LaAu2Al (space group R-3m) was studied in PET-OMat-S (machine-learned potential) (remark: doubtful: it relaxed to a cell whose proportions differ from the given one's by over 8%), where its bulk modulus B equals 82 GPa.
Within PBEsol, a neutral Zr-on-Ti antisite defect (ZrTi) in ZrTi2PdO (space group I4/mcm, No. 140) (30-atom cell, from the pure elements) is found to have an E_f of 0.37 eV.
NaLaCu2F8 (space group I422, No. 97) was studied in r2SCAN+U, where its ⟨V_Bader⟩(Na) equals 8.2 Å³, its ⟨V_Bader⟩(La) equals 17.4 Å³, its ⟨V_Bader⟩(Cu) equals 10.4 Å³ and its ⟨V_Bader⟩(F) equals 14.1 Å³.
Within HSE06, the (100) facet of ZrSnO4 (space group I-4m2, No. 119) (9.9 Å film) is found to have a computed Eg of 4.05 eV.
ScHfIr4Si2 (space group Amm2) was studied in r²SCAN, where its real permittivity ε′ at 633 nm equals 7.6 and its ε″(633 nm) equals 15.
Within MACE-MPA-0+D3(BJ) (machine-learned potential), Ba3SeO6 (space group R-3, No. 148) is found to have a formation energy of -2.24 eV atom⁻¹.
CsAgFe2I8 (space group P-3, No. 147) was studied in r2SCAN+U+rVV10 shifted to the HSE06 gap, where its computed absorption edge offset above Eg equals 0.07 eV, its direct absorption edge (α = 10 μm⁻¹) equals 2.12 eV, its 589 nm absorption coefficient due to k-conserving transitions equals 8.9 per μm and its maximum theoretical PV efficiency for a 0.5-micrometer-thick absorber (direct absorption only) equals 22.3 %.
K2La2Ti3O10 (space group I4/mmm) was studied in r²SCAN, where its bulk modulus B equals 116 GPa.
amorphous Hf60Nb26Zr8Ge6 oxide was studied in r²SCAN (remark: a learned potential made the glass), where its DC dielectric constant equals 17.943.
CaMn2SnO6 (space group R3, No. 146) was studied in r2SCAN+U and HSE06, where its highest polar LO phonon frequency equals 629 cm-1.
IrN2O7 (space group P2_1, No. 4) was studied in r2SCAN+rVV10, where its formation energy equals -0.41 eV atom⁻¹.
Y4GeTe3 (space group Cmmm, No. 65) was studied in r2SCAN+rVV10, where its N(EF) with SOC equals 0.37 per eV per atom.
NaDySe2 (space group R-3m) was studied in r2SCAN+rVV10 and r2SCAN, where its dimensionless Fröhlich coupling strength for electrons equals 1.73, its stabilisation energy of the electron polaron equals 47 meV, its e⁻ polaron eff. mass equals 0.69 mₑ, its αh equals 1.93, its E_bind of the hole polaron equals 53 meV and its polaron mass for holes equals 1.1 mₑ.
Within r²SCAN, GaZr4N2S (space group P-6m2, No. 187) is found to have a spectral width of the indefinite-permittivity range of 0.00 eV and an absorptive part ε2 of the interband dielectric function averaged from 800 to 2500 nm of 36.
γ-H4NI was studied in rVV10, where its hole conductivity effective mass (directional harmonic mean) equals 1.267 mₑ.
Within r2SCAN+rVV10, AlSbSi2As8Te6 (space group R3, No. 146) is found to have a mean atomic volume of 30.0 Å^3/atom.